DFT (r2SCAN) gives Au (+1.5% strain applied along the [001] axis) (remark: doubtful: the k-mesh, or the interpolation on it, may be too coarse) a resistivity from phonons at 300 K (in the basal plane) of 2.876 μΩ cm, a resistivity from phonons at 300 K (along c) of 2.922 μΩ cm, an electron-phonon coupling constant λ of 0.212 and an electrons' mean free path at 300 K of 30.57 nm. In the lab, unstrained Au (Fm-3m) shows an electron–phonon coupling constant of 0.13 (femtosecond pump-probe reflectivity). In the lab, unstrained Au (fcc, Fm-3m) shows a resistivity of 2.4 μΩ cm (293 K). DFT-PBEsol predicts that YZrTe [P4/nmm] (keeping the ScZrTe lattice) has a resistivity from phonons at 300 K (in the basal plane) of 16.24 μΩ cm, a resistivity from phonons at 300 K (along c) of 66.39 μΩ cm, an electron-phonon coupling constant λ of 0.307 and an electrons' mean free path at 300 K of 8.880 nm.